Computed values

According to SevenNet-l3i5 (machine-learned potential), In₃GaO₆ (R3, no. 146) has a unit cell volume (hexagonal axes) of 372.0 Å³, a number of formula units Z of 3 and a volume per atom of 12.40 Å³.
According to r²SCAN, BeO (Pbam, no. 55) has a cell volume (Z = 8) of 111.4 Å³.
According to r²SCAN, Sr₄OsN₄ (P1̄, no. 2) has a volume of the unit cell of 323.1 Å³, a number of formula units Z of 2 and a volume per atom of 17.95 Å³.
According to GGA-PBEsol, Ga₃Al₃N₅P (Cm, no. 8) has a cell volume V of 294.1 Å³ and a number of atoms in the cell of 24.
According to r²SCAN, Fe₈Al (I4/mmm, no. 139) has a conventional cell volume (18 atoms) of 214.2 Å³ and a volume per atom of 11.90 Å³.
According to r²SCAN, CrVBO5 (C2/c) has a volume of the conventional unit cell (32 atoms) of 306.2 Å³ and a volume per atom of 9.570 Å³.
At the PET-OMAD-S (machine-learned potential) level, CaSr₄ (R3̄m, no. 166) shows a cell volume (hexagonal axes) of 741.5 Å³, a number of formula units Z of 3 and a volume per atom of 49.43 Å³.
At the r²SCAN level, Nd₃SbO₇ (Cmcm, no. 63) shows a conventional cell volume of 643.3 Å³ and a number of formula units Z of 4.